Calculated properties

Ba(SCN)Cl·H2O (space group Pnma)
functional: r2SCAN+rVV10
percent change of axes for 1 percent of volume (a): 0.18
percent change of axes for 1 percent of volume (b): 0.24
percent change of axes for 1 percent of volume (c): 0.58

Hg5 Se4 Te4 Zn3 (space group Cm)
functional: Stillinger-Weber (force field)
transverse speed of sound in a polycrystal: 1.627 km/s
elastic Debye temperature: 177.6 K

Br4 I1 In1 K4 (space group I4/m)
functional: GGA-PBEsol
elastic constant C44: 4.09 GPa
highest zone-centre vibration of the computed cell: 127.8 cm⁻¹
energy of mixing from K4InBr5 and K4InI5 in the I4/m structure: 3.433 meV/atom
Poisson's ratio (Hill average): 0.298
longitudinal speed of sound in a polycrystal: 2.790 km/s
transverse speed of sound in a polycrystal: 1.496 km/s

Ni6Pd2Pt (space group P42/mnm)
functional: r2SCAN meta-GGA
site moments (Pd): 0.27 μB
site moments (Pt): 0.31 μB